[DFT-HSE06] Mg6STe5 (No. 12): average distance from Te to its 6 nearest neighbors = 2.950 Å